Zr2CuSi (I-4m2)
functional: r2SCAN
conventional cell volume (16 atoms): 285.9 Å³